Computed values

At the r2SCAN+D3(BJ) level, SiCl4 (tetrachlorosilane) (#121) shows a cell volume V (Z = 2) of 283.5 Å³ and a volume per atom of 28.35 Å³. At the r²SCAN level, CaOsO4 (Cmcm) shows a volume of the unit cell of 311.3 Å³ and a number of formula units Z of 4. According to r²SCAN, HfFeBC (P4/nmm) has a cell volume V (8 atoms) of 84.48 Å³ and a volume per atom of 10.56 Å³. At the PET-OMat-S (machine-learned potential) level, In2GaAs3 (Imm2) shows a unit cell volume of 331.3 Å³, a number of atoms in the cell of 12 and a volume per atom of 27.61 Å³. According to HSEsol, SnGeTe2 (R3m) has a volume of the conventional unit cell (hexagonal axes, 12 atoms) of 346.2 Å³ and a volume per atom of 28.85 Å³. According to LDA, ordered InP0.6As0.4 (#5) has a unit cell volume of 518.8 Å³, a number of atoms in the cell of 20 and a volume per atom of 25.94 Å³. At the r2SCAN+rVV10 level, K4P2O6·4H2O (#14) shows a unit cell volume of 613.9 Å³, a number of atoms in the cell of 48 and a volume per atom of 12.79 Å³. According to SevenNet-0 (machine-learned potential), Hf5VNb2Co4 (#139) has a unit cell volume of 396.1 Å³ and a number of formula units Z of 2. At the r²SCAN level, CsLi3Ta4S12 (#204) shows a volume of the unit cell of 797.6 Å³ and a number of formula units Z of 2. According to GFN1-xTB (tight binding), In4AsP2N (P-42m) has a unit cell volume (8 atoms) of 194.2 Å³ and a volume per atom of 24.28 Å³. According to r2SCAN+rVV10, Sn2TaO6 (#14) has a conventional cell volume of 895.0 Å³ and a number of formula units Z of 8. At the r2SCAN0 level, CeRh3 (#221) shows a unit cell volume of 63.80 Å³ and a number of atoms in the cell of 4. According to HSE, CsTlHfO3 (#38) has a unit cell volume of 489.6 Å³ and a number of formula units Z of 4. At the r²SCAN level, CaSc2GaO (#123) shows a volume of the conventional unit cell (5 atoms) of 89.05 Å³ and a volume per atom of 17.81 Å³. At the GGA-PBEsol level, Co2Al3Si (#224) shows a cell volume (Z = 2) of 168.6 Å³. At the GGA-PBEsol level, Ta3Co5 (#65) shows a unit cell volume of 203.6 Å³ and a number of formula units Z of 2. According to r²SCAN, LuZrF6 (#225) has a cell volume V of 610.2 Å³, a number of atoms in the cell of 32 and a volume per atom of 19.07 Å³. At the r2SCAN+rVV10 level, In7BSe20 (#8) shows a unit cell volume of 1508 Å³, a number of atoms in the cell of 56 and a volume per atom of 26.92 Å³. According to r²SCAN, Mn6Fe7 (#139) has a unit cell volume (Z = 2) of 329.2 Å³ and a volume per atom of 12.66 Å³. According to r²SCAN, La4Au3O4Cl (#38) has a unit cell volume (Z = 2) of 495.4 Å³ and a volume per atom of 20.64 Å³. At the PET-OMat-S (machine-learned potential) level, KRb3Sr4BiAs3 (#107) shows a unit cell volume (24 atoms) of 1017 Å³ and a volume per atom of 42.39 Å³. According to r²SCAN, Ti4CrBi2 (#140) has a unit cell volume of 565.3 Å³ and a number of atoms in the cell of 28. According to vdW-DF-cx, NaCaBiI6 (#149) has a unit cell volume (Z = 1) of 368.2 Å³. According to GGA-PBEsol, C4H7BrINSe2 (#9) has a conventional cell volume (Z = 4) of 944.6 Å³. According to BEEF-vdW, Rb2PdSe2 (#71) has a cell volume V (Z = 2) of 314.5 Å³. At the r2SCAN+SOC level, CaAg6Ge2 (#123) shows a cell volume (Z = 1) of 171.5 Å³. At the PET-OMat-S (machine-learned potential) level, TaNbGe4 (C2/m) shows a cell volume V (12 atoms) of 199.0 Å³. According to r²SCAN, K4Ta3NbO12 (Im-3m) has a unit cell volume (40 atoms) of 508.8 Å³. According to MS2, HgTe (F-43m) has a conventional cell volume of 274.8 Å³ and a number of formula units Z of 4. According to GGA-PBEsol, BeZnS2 (#115) has a unit cell volume of 66.39 Å³ and a number of formula units Z of 1. According to HSE12s, Sc4InGeC2 (#187) has a cell volume (8 atoms) of 140.7 Å³. At the r²SCAN level, ScNb2Os4Al (#123) shows a conventional cell volume (Z = 1) of 123.9 Å³ and a volume per atom of 15.49 Å³.